{"compound": "Ru2VTa3", "space_group": "Cmmm", "system": "element: V", "method": "PBE", "electric field gradient V_zz at the V site [10²¹ V/m²]": -4.31, "EFG asymmetry parameter η at V": 0.07, "⁵¹V NQCC [MHz]": 5.42, "frequency of the highest vanadium-51 nuclear quadrupole resonance (NQR) line [MHz]": 1.16}